We ran HSE06 on a (0001)-oriented rhombohedral Ba2ClN surface (R-3m, rhombohedral) (terminated by half a layer of Cl over Ba, from the bulk band edges) and found that its surface ionisation energy is 5.07 eV.
When monoclinic Ag2Au3LiMg (C2, monoclinic) is calculated with HSE06, the density of states N(E) averaged over approximately EF ± 0.2 eV is 0.204 states/eV per atom.
When monoclinic AgAuO2 (C2/m, monoclinic) is calculated with r2SCAN, the calculated Eg^dir is 0.48 eV.
When orthorhombic MoScTc7Zr3 (Pmm2, orthorhombic) is calculated with r2SCAN, the mean atomic volume is 16.4 Å³ per atom.
We ran MS0 on CdZn3S2Se2 (R3m) and found that its mean atomic volume is 22.6 Å³ per atom.
We ran r2SCAN on Rb2KHoF6 (Fm-3m) and found that its EFG Vzz (Rb) is 0.00 ×10²¹ V/m², its EFG Vzz (K) is 0.00 ×10²¹ V/m², its EFG Vzz (Ho) is 0.00 ×10²¹ V/m², its EFG Vzz (F) is -0.84 ×10²¹ V/m² and its fluorine electric field gradient (EFG) asymmetry parameter is 0.00.
When the N(O) defect in columbite-type magnesium metavanadate (Pbcn, orthorhombic) (8d (0.25, 0.36, 0.4), at the defect's most favourable chemical potentials) is calculated with r²SCAN with HSE06 band edges (remark: further charges may be stable), the formation energy E_f of the defect with charge +3 for a Fermi level at the top of the valence band is -0.40 eV, the formation energy E_f of the defect with charge +2 for a Fermi level at the top of the valence band is 0.77 eV, the formation energy E_f of the defect with charge +1 for a Fermi level at the top of the valence band is 2.23 eV, the formation energy E_f of the defect with charge 0 for a Fermi level at the top of the valence band is 4.20 eV and the formation energy E_f of the defect with charge -1 for a Fermi level at the top of the valence band is 6.00 eV.
We ran r2SCAN on hexagonal C2GePTa4 (P-6m2, hexagonal) and found that its volume-specific absorption cross-section σ_abs/V of a small sphere in H₂O (400–700 nm) is 13 μm²/μm³ and its volume-specific absorption cross-section σ_abs/V of a small sphere in H₂O (700–1350 nm) is 4.3 μm²/μm³.
We ran HSE06 on monoclinic BaMn2O6Tb (P21/c, monoclinic) (remark: 4f levels left out) and found that its calculated single-spin-channel band gap is 4.28 eV.
We ran r2SCAN on a (110)-oriented orthorhombic AlCoGa2 surface (Cmcm, orthorhombic) (terminated by Al over Co) and found that its site-projected magnetic moment of the outermost Co atoms is 0.40 Bohr magnetons.
When trigonal silicon monoarsenide (P-3m1, trigonal) is calculated with r²SCAN+D4, the interlayer sliding barrier is 1.84 meV/Å^2 and the energy barrier for interlayer sliding at the more resistant gap if two exist is 1.84 meV/Å^2.
We ran r²SCAN+rVV10 on triclinic C8H24Cu5N34 (P-1, triclinic) and found that its shear modulus μ is 7.2 GPa, its E-modulus is 18.9 GPa, its Poisson's ratio is 0.31, its mass density is 2.14 g/cm^3, its bulk modulus (K) is 16.2 GPa and its universal elastic anisotropy index is 1.8.
When conduction-band electrons in rhombohedral calcium hafnium oxide (R-3c, rhombohedral) is calculated with HSE06 + SOC, the thermopower at 900 K for a doping level of 1e+18 cm⁻³ is -605 μV K⁻¹, the thermopower at 900 K for a doping level of 1e+19 cm⁻³ is -409 μV K⁻¹, the thermopower at 900 K for a doping level of 1e+20 cm⁻³ is -229 μV K⁻¹ and the thermopower at 900 K for a doping level of 1e+21 cm⁻³ is -122 μV K⁻¹.
We ran r²SCAN+rVV10 on orthorhombic Ba5Cd2FSb5 (Cmcm, orthorhombic) and found that its color coordinate L* is 69, its a* (CIELAB colour) is 0.00, its yellowness (b*) is -5 and its CIELAB chroma C* is 5.
We ran r2SCAN on orthorhombic CoGa4Sm (Cmcm, orthorhombic) and found that its volume-specific absorption cross-section σ_abs/V of a small sphere in H₂O (400–700 nm) is 12 μm²/μm³ and its volume-specific absorption cross-section σ_abs/V of a small sphere in H₂O (700–1350 nm) is 4.5 μm²/μm³.
When trigonal EuGaO6Te (P-31c, trigonal) is calculated with r2SCAN, the magnetization M is 0.67 μB per atom.